Calculated properties

tetragonal PdCu₄ [I4/m] | r²SCAN+SOC | formation energy -0.1 eV/atom
tetragonal Zr₁₀RhSb₅ [I422] | DFT-r2SCAN | formation energy -0.8 eV/atom
tetragonal Li₂HgZrF₈ [I4̄] | DFT-r2SCAN | formation energy -3.2 eV/atom
trigonal GeSi₂Te₅ [P3̄m1] | r²SCAN+rVV10 | formation energy 0.1 eV/atom
Sr2TiNbO6 [I4/m] | AM05 (remark: doubtful: it includes the strain energy of another functional's geometry) | formation energy -3.1 eV/atom
double perovskite Cs₂NaScCl₆ [Fm3̄m] | r²SCAN+rVV10 | formation energy -2.5 eV/atom
Na5UTe5 [C2/m] | r²SCAN+rVV10 | formation energy -1.0 eV/atom
orthorhombic perovskite ErAlO₃ | DFT-r2SCAN | formation energy -3.7 eV/atom
KAcTeSe [R3m] | r²SCAN+rVV10 | formation energy -1.9 eV/atom
orthorhombic Ti₅Ir [Cmmm] | r²SCAN+D4 | formation energy -0.4 eV/atom
orthorhombic Y₆SbP₄ [Cmcm] | DFT-r2SCAN | formation energy -1.7 eV/atom
trigonal SrPtSeO₆ [P312] | DFT-r2SCAN | formation energy -1.4 eV/atom
MgAl2TiO6 [R3] | DFT-r2SCAN | formation energy -3.2 eV/atom
tetragonal LaMg₉Rh₂ [I4₁/amd] | DFT-r2SCAN | formation energy -0.3 eV/atom
Y6NiGa2 [P-62m] | DFT-r2SCAN | formation energy -0.4 eV/atom
triclinic C₆H₁₂MnO₁₄P₂ [P1̄] | r²SCAN+U+rVV10 | formation energy -1.2 eV/atom
tetragonal V₂Se [P4/nmm] | HSE06+D3(BJ) | formation energy -0.6 eV/atom
hexagonal SmPd₂Al₃ [P6/mmm] | B3LYP | formation energy -1.0 eV/atom
Cu6GeTaS8 [P63mc] | DFT-r2SCAN | formation energy -0.6 eV/atom
Sc3TlB [Pm-3m] | DFT-r2SCAN | formation energy -0.4 eV/atom
monoclinic (NH₄)₂Ni(SO₄)₂·6H₂O [P2₁/c] | r²SCAN+U+rVV10 | formation energy -1.1 eV/atom
W2VS3Se3 [Cm] | r²SCAN+D3(BJ) | formation energy -0.8 eV/atom
FeTaO4 [P21/c] | r²SCAN+U+rVV10 | formation energy -2.5 eV/atom
spinel LiTi2O4 [Fd-3m] | r²SCAN+D4 | formation energy -3.1 eV/atom
triclinic C₉H₇FeO₄ [P1̄] | r²SCAN+rVV10 | formation energy -0.3 eV/atom
tetragonal Sr₄Ag₂O [I4/mmm] | DFT-r2SCAN | formation energy -0.9 eV/atom
monoclinic MgOs₂O₆ [C2/m] | DFT-r2SCAN | formation energy -1.5 eV/atom
orthorhombic HfSnGeS₄ [Pnma] | r²SCAN+rVV10 | formation energy -1.0 eV/atom
rhombohedral V₂PdC [R3̄m] | DFT-r2SCAN | formation energy -0.5 eV/atom
Sr3As2 [P-3m1] | PBEsol+D3 (remark: doubtful: it includes the strain energy of another functional's geometry) | formation energy -1.2 eV/atom; vs lab value: Sr3As2 (phase not stated): formation enthalpy = -147.3 kcal/mol (298 K)
Co2Pt2Cu [Imm2] | DFT-HSE06 (remark: doubtful: it includes the strain energy of another functional's geometry) | formation energy -0.2 eV/atom
KBaScCl6 [P-31c] | r²SCAN+rVV10 | formation energy -2.6 eV/atom